First-principles data

monoclinic Al3Zn2Ag2 in C2/m by DFT (r2SCAN) => calculated E_gap 0.00 eV
hexagonal VInSe2 in P-6m2 by PBEsol+DMFT => calculated E_gap 0.00 eV
Cs2AgPuCl6 in Fm-3m by r2SCAN+U => nearest-neighbour bond length d(Pu–Cl) 2.71 angstrom, nearest-neighbour bond length d(Ag–Cl) 2.72 angstrom, nearest-neighbour bond length d(Cs–Cl) 3.84 angstrom
Bi2Se2S in Immm by r2SCAN+rVV10 => elastic modulus c11 92.4 GPa, elastic modulus c12 11.3 GPa, elastic modulus c13 18.5 GPa, elastic modulus c22 148 GPa, elastic modulus c23 12.8 GPa, elastic modulus c33 36.4 GPa
CuPd(110) on W2C(101) (ζ-Fe2N structure) by r2SCAN+rVV10 => separation work 3.67 J m⁻², work of adhesion (capped at twice the metal surface energy) 3.67 J m⁻², contact angle θ 28 degrees, equilibrium interfacial distance d_0 1.80 angstrom
Mg2CuZn in P4/mmm by DFT (r2SCAN) => absolute value of the nuclear quadrupole coupling constant of copper 3.39 MHz, highest nuclear quadrupole resonance frequency of copper 1.69 MHz, electric field gradient (EFG) V_zz at zinc nuclei -0.50 ×10²¹ V/m², EFG asymmetry (Zn) 0.00, absolute value of the nuclear quadrupole coupling constant of zinc 1.46 MHz, highest nuclear quadrupole resonance frequency of zinc 0.439 MHz
LaPd3Si2 in C2/m by DFT (r2SCAN) => shear modulus 51.7 GPa, Young's modulus 137 GPa, Poisson's ratio (μ) 0.33, calculated density 8.05 g/cm³, bulk modulus B 133 GPa, universal elastic anisotropy index 0.36
monoclinic AlZn3Ca3 in C2/m by DFT (r2SCAN) (remark: metallic, and in good metals electrons carry most of the heat) => B/G 1.94, longitudinal sound velocity 4.59 km s⁻¹, shear wave velocity 2.54 km s⁻¹, average sound velocity 2.83 km s⁻¹, Debye characteristic temperature 291 K, minimum lattice contribution to the thermal conductivity 0.64 W/(m·K)
HfMnCo2B2 in P6/mmm by DFT (r2SCAN) => shear modulus 152 GPa, Young's modulus 378 GPa
monoclinic Al2ZnSe2S2(001) slab in C2, top layer a half layer of AlSe2, then ZnAlS2 by DFT (r2SCAN) => E − E_VBM of occupied surface states 0.30 eV, mean in-plane tensile surface stress 0.4 N/m
orthorhombic AgHf44B90 in Cmmm by DFT (r2SCAN) => magnetic moment per atom 0.00 Bohr magnetons per atom
monoclinic TeSe3O8 in Pm, uniaxial strain ε = +1% along [010] by r2SCAN+D3(BJ) => maximum distance from Se to its first-shell neighbors 1.825 angstrom, average lateral strain -0.180 %